First-principles data

Nb3Cr5 [Im-3m]
functional: r2SCAN meta-GGA
conventional cell volume: 222.4 Å³
number of formula units Z: 2

MnAl6Si4O19 [P21/m]
functional: r²SCAN+U
conventional cell volume: 605.4 Å³
number of atoms in the cell: 60

NdCoAl4 [Pmma]
functional: r2SCAN meta-GGA
conventional cell volume: 210.2 Å³
number of formula units Z: 2
volume per atom: 17.52 Å³

ZrTaHf2N4 [R-3m]
functional: DFT (PBEsol)
conventional cell volume (hexagonal axes, Z = 3): 269.2 Å³
volume per atom: 11.22 Å³

ZnSe [P63/mmc]
functional: DFT (PBEsol)
conventional cell volume: 73.78 Å³
number of atoms in the cell: 4

CaMgTe2 [Cmcm]
functional: DFT (PBEsol)
conventional cell volume (Z = 4): 499.2 Å³
volume per atom: 31.20 Å³

4H-SnS2
functional: HSE06+D3
conventional cell volume: 130.9 Å³
number of formula units Z: 2

Au [Fm-3m]
functional: MS2
conventional cell volume (4 atoms): 67.52 Å³

C4H9P7 [P21/m]
functional: HSE06+D3(BJ)
conventional cell volume: 571.3 Å³
number of formula units Z: 2

Al3AsSb2 [P3m1]
functional: PET-OMAD-S (machine-learned potential)
conventional cell volume: 161.9 Å³
number of formula units Z: 1
volume per atom: 26.99 Å³

Ni3PdZn4 [R-3m]
functional: r2SCAN meta-GGA
conventional cell volume (hexagonal axes): 293.3 Å³
number of formula units Z: 3

Rh2AgSn [Fm-3m]
functional: HSE06 hybrid DFT
conventional cell volume: 251.7 Å³
number of formula units Z: 4

Y4GeBiSe2 [P2/m]
functional: DFT (PBEsol)
conventional cell volume (Z = 1): 202.7 Å³

Ni2AuAg3 [P4/mmm]
functional: HISS
remark: doubtful
conventional cell volume: 96.35 Å³
number of formula units Z: 1

ordered Sn0.75Ge1.25O3 [R-3]
functional: r2SCAN meta-GGA
conventional cell volume (hexagonal axes, 120 atoms): 1805 Å³

HgCu4 [I4/m]
functional: r2SCAN meta-GGA
conventional cell volume: 133.1 Å³
number of formula units Z: 2